B2 CoGa in Pm-3m, (111) biaxial strain, ε = +1% by PBEsol+DMFT -> electronic specific-heat coefficient γ 3.904 mJ/(mol K²)
monoclinic MgCuF6 in C2/m by PBEsol+DMFT -> electronic specific-heat coefficient γ 20.216 mJ/(mol K²)
tetragonal Rh2Pt(001) surface in I4/mmm, film 11.5 angstroms in thickness by PBEsol+DMFT -> electronic specific-heat coefficient γ 18.762 mJ/(mol K²)
orthorhombic La2Co4SbAs3 in Amm2 by PBEsol+DMFT -> electronic specific-heat coefficient γ 88.63 mJ/(mol K²)